R-3m RbDyO2(0001) on I4/mmm Bi2O2Te(101) / r2SCAN+rVV10 with HSE06 band edges (remark: 4f levels left out) / valence offset (film less substrate): 0.16 eV
TaFeAs2 in Pnma, #62 / r2SCAN+rVV10 / volume: 16 Å³ per atom
AsOF in Cc, #9 / r2SCAN and r2SCAN+rVV10 (remark: signs depend on the cell's orientation) / Pockels coefficient (r11): -5.64 pm/V / Pockels coefficient (r62): 1.55 pm/V / Pockels coefficient (r33): 1.00 pm/V / Pockels coefficient (r53): -0.84 pm/V / Pockels coefficient (r23): -0.83 pm/V / Pockels coefficient (r42): -0.22 pm/V
ε1-Cu3Ge / r²SCAN / mean linear thermal expansion (100 K): 13.9 ppm/K / mean linear thermal expansion (200 K): 18.0 ppm/K / mean linear thermal expansion (300 K): 18.9 ppm/K / mean linear thermal expansion (400 K): 19.3 ppm/K / mean linear thermal expansion (500 K): 19.5 ppm/K / mean linear thermal expansion (700 K): 19.7 ppm/K